Q: What does our DFT code (PBE) give for Pt Σ11(113) with B?
A: The boundary energy is 0.173 J/m², the segregation energy of the least bound solute is -0.380 eV and the boundary expansion is 0.314 Å.

Task: estimate the VASP (PBEsol) result for the calcium-decorated Σ5(310) boundary of gold.
Answer: boundary energy -0.244 J/m², work of separation 2.38 J/m², segregation energy -1.29 eV per solute and segregation energy of the least bound solute -1.29 eV